CdPb5S6 [C2/m, #12] by HSE -> calculated band gap 1.34 eV
RhSbO4 [P21/c], at 600 K by r²SCAN -> lattice thermal conductivity within one 100 nm grain (a) 7.0 W/(m K), lattice thermal conductivity within one 100 nm grain (b) 5.9 W/(m K), lattice thermal conductivity within one 100 nm grain (c) 7.7 W/(m K)
Cs6Pb5GaBr18 [P-1] by a fit to the RPA's screening (on r2SCAN's bands) -> inverse range of the screening 1.10 Å⁻¹
InCdAsS [R3m, #160], T = 600 K by r2SCAN+rVV10 -> lattice thermal conductivity within one 100 nm grain (a) 3.0 W/(m K), lattice thermal conductivity within one 100 nm grain (b) 3.0 W/(m K), lattice thermal conductivity within one 100 nm grain (c) 2.6 W/(m K)
La4Si2O7S3 [I41/amd, #141] by r²SCAN -> energy above hull 0.0 meV/atom, cohesive energy 6.58 eV/atom, density 5.10 g/cm³; vs observed: density 5.18 g/cm³ (tetragonal, single crystal, calculated from X-ray cell)
Au2PtCs4 [I-42d, #122] by r²SCAN -> net moment 0.00 μB/atom
SnCeOSe2 [P4/nmm, #129] by HSE -> calculated band gap 0.00 eV
tetragonal Ta2B(101)/orthorhombic ScAlO3(110) interface by r2SCAN+rVV10 (remark: this method failed a lab check: work of separation) -> work of separation 2.39 J/m²
In4PAsSb2 [Pmm2, #25] by r²SCAN -> lattice constant a 4.448 Å, lattice constant b 4.448 Å, lattice constant c 12.52 Å, density 5.422 g/cm³, mean distance to the nearest neighbour 2.698 Å, shortest distance from In to its first shell of neighbours 2.615 Å
Cs2SeS [P21/c, #14] by G0W0 with spin-orbit coupling -> calculated band gap 3.72 eV
dicobalt triselenide (Co2Se3) [R-3c, #167], (0001) slab, 10.3-Å-thick slab by r²SCAN -> surface electron affinity 4.79 eV
GeS2O6 [P21/c, #14], hole transport by r2SCAN + spin-orbit coupling (remark: The holes are so heavy that they may hop rather than move in bands, which the calculation assumes) -> Seebeck coefficient at 900 K (doping 1e+18 per cm³) 889 μV/K, Seebeck coefficient at 900 K (doping 1e+19 per cm³) 690 μV/K, Seebeck coefficient at 900 K (doping 1e+20 per cm³) 492 μV/K, Seebeck coefficient at 900 K (doping 1e+21 per cm³) 293 μV/K